Computed values

monoclinic Cd2Ba2As3 (C2/m), at 300 kelvin by r²SCAN+rVV10 => phonon thermal conductivity 1.8 W/mK, isotopically pure κph 1.8 W/mK, lattice thermal conductivity at a grain size of 100 nm 1.2 W/mK, lattice heat diffusivity 1.3 mm²/s, isochoric volumetric heat capacity 1.41 MJ/(m³ K), heat-capacity-weighted anharmonic linewidth (% of frequency) 2.4
tetragonal CoZnMg6O8 (P4/mmm), at 600 kelvin by r²SCAN+U => lattice thermal conductivity along the a axis 12 W/mK, κL along b 12 W/mK, κ_lat (c axis) 9.7 W/mK
trigonal lanthanum oxyselenide (P-3m1), at 600 kelvin by r2SCAN meta-GGA => lattice thermal conductivity along the a axis 5.0 W/mK, κL along b 5.0 W/mK, κ_lat (c axis) 4.1 W/mK
monoclinic lithium europium tetraphosphate (C2/c), at 300 kelvin by r2SCAN meta-GGA => lattice thermal conductivity along the a axis 2.9 W/mK, κL along b 2.5 W/mK, κ_lat (c axis) 2.3 W/mK